DFT results

With MACE-MPA-0 (machine-learned potential), we obtain for tetragonal YAl2GaN4 [#139] a unit cell volume of 174.0 Å³ and a number of formula units Z of 2.
Calculations on tetragonal Sr2TiNbO6 [#87] with PBEsol yield a cell volume V of 247.2 Å³, a number of atoms in the cell of 20 and a volume per atom of 12.36 Å³.